Sc2CuAuC [P4/mmm] was studied in r2SCAN, where its cell volume V (5 atoms) equals 78.40 Å³.